r²SCAN+rVV10 run on tetradymite Bi2Te2S finished: electron mass m* in the basal (ab) plane = 0.10 mₑ, m_e* along c = 0.26 mₑ